First-principles data

According to DFT-r2SCAN, Sr3Ru2Se7 (I4/mmm, No. 139) has a unit cell volume (24 atoms) of 593.3 Å³.

According to EAM (force field), NiCu2 (Fm-3m, No. 225) has a cell volume V of 168.6 Å³ and a number of atoms in the cell of 12.

At the OFR2 level, Pt3Ag2Cu (P-3m1, No. 164) shows a conventional cell volume of 89.78 Å³ and a number of formula units Z of 1.

According to PET-OMAD-S (machine-learned potential), Ba3V2O8 (barium orthovanadate) (R-3m, No. 166) has a volume of the conventional unit cell (hexagonal axes) of 607.3 Å³ and a number of formula units Z of 3.